First-principles data

When Ti2CuZn5 [I4/mmm] is calculated with DFT-r2SCAN, the site moments (Ti) is 0.79 μB.
We ran DFT-r2SCAN on orthorhombic Sc6NiAg2 [Amm2] and found that its site moments (Ni) is 0.11 μB.
We ran DFT-r2SCAN on Fe2CoB2 [P4/mbm] and found that its site moments (Fe) is 2.36 μB, its site moments (Co) is 1.71 μB and its site moments (B) is -0.06 μB.
We ran r2SCAN+rVV10 on monoclinic Cs3LaPu2S6 [C2/m] and found that its site moments (Pu) is 4.75 μB.
When cubic CrMn2Co [Fm-3m] is calculated with DFT-r2SCAN, the site moments (Cr) is -2.90 μB, the site moments (Mn) is 3.36 μB and the site moments (Co) is 1.59 μB.
When Na2NpCl5 [Cmcm] is calculated with r2SCAN+U, the site moments (Np) is 3.67 μB.
We ran DFT-r2SCAN on triclinic KRhHF6 [P1] and found that its site moments (Rh) is 0.55 μB.
When rhombohedral Hf3Fe8Zn [R3m] is calculated with DFT-r2SCAN, the site moments (Zn) is -0.11 μB.
We ran r2SCAN+U on natrochalcite-type RbCu2H3Se2O10 and found that its site moments (Cu) is 0.75 μB.
We ran DFT-r2SCAN on tetragonal BaCaZn [I4mm] and found that its site moments (Zn) is 0.05 μB.
When tetragonal CaLaMgAg [P4mm] is calculated with DFT-r2SCAN, the site moments (La) is 0.13 μB.
When orthorhombic SrEuW4O12 [Pmm2] is calculated with r2SCAN+U, the site moments (Eu) is 6.67 μB.
We ran r2SCAN+rVV10 on BaHgPaCl6 [P-31c] and found that its site moments (Pa) is 0.93 μB.
When tetragonal RbPu2Br5 [I4/mcm] is calculated with r2SCAN+rVV10, the site moments (Pu) is 5.49 μB.
We ran r2SCAN+U on monoclinic Rb3PuF7 [Cm] and found that its site moments (Pu) is 3.54 μB.
When trigonal NiMn(OH)2Cl2 [P3m1] is calculated with r2SCAN+U+rVV10, the site moments (Ni) is 1.70 μB.
We ran r2SCAN+rVV10 on monoclinic AgPbPuSe3 [P2_1/m] and found that its site moments (Pu) is 4.81 μB.
When monoclinic Yb2Be2NiSi2O10 [P2_1/c] is calculated with r2SCAN+U, the site moments (Yb) is 0.93 μB and the site moments (Ni) is -1.69 μB.
We ran r2SCAN+U on cubic Fr2CeAgBr6 [Fm-3m] and found that its site moments (Ce) is 1.01 μB.
We ran DFT-r2SCAN on trigonal SrScRuO6 [P312] and found that its site moments (Ru) is 0.60 μB.
We ran r2SCAN+U on NiPaF6 [Fm-3m] and found that its site moments (Ni) is 1.76 μB and its site moments (Pa) is 0.81 μB.
We ran DFT-r2SCAN on tetragonal TiMnRu2 [P4/mmm] and found that its site moments (Ti) is -0.10 μB and its site moments (Mn) is 3.48 μB.
We ran r2SCAN+rVV10 on trigonal LiTlNpCl6 [P-31c] and found that its site moments (Np) is 2.86 μB.
We ran DFT-r2SCAN on cubic TaNbMoMn [F-43m] and found that its site moments (Ta) is -0.27 μB, its site moments (Nb) is -0.32 μB, its site moments (Mo) is 0.17 μB and its site moments (Mn) is 1.34 μB.
When cubic Fr2RbHgF6 [Fm-3m] is calculated with DFT-r2SCAN, the site moments (Hg) is 0.32 μB.
When tetragonal VCo5Ga2 [I4/mmm] is calculated with DFT-r2SCAN, the site moments (V) is 0.10 μB and the site moments (Ga) is -0.03 μB.
When monoclinic Li3Eu2NbN4 [C2/c] is calculated with DFT-r2SCAN, the site moments (Eu) is 6.69 μB and the site moments (Nb) is 0.04 μB.
We ran r2SCAN+rVV10 on rhombohedral MnGe6Se8 [R-3] and found that its site moments (Mn) is 3.46 μB.
When tetragonal LiZnNiF6 [P4_2nm] is calculated with r2SCAN+U, the site moments (Ni) is 0.95 μB.
When orthorhombic CaTaNi10 [Pmmm] is calculated with DFT-r2SCAN, the site moments (Ca) is -0.04 μB and the site moments (Ta) is -0.11 μB.
We ran r2SCAN+rVV10 on monoclinic Ag2IrCl8 [C2/m] and found that its site moments (Ir) is 0.48 μB.
We ran DFT-r2SCAN on Ti5TaSb2 [P-4m2] and found that its site moments (Ta) is -0.05 μB and its site moments (Sb) is -0.04 μB.